| Crystal | Space group | Method | Site moments (Sc) [μB] | Site moments (Mg) [μB] |
|---|---|---|---|---|
| tetragonal MgSc<sub>4</sub> | I4/m | r2SCAN | 0.50 | 0.07 |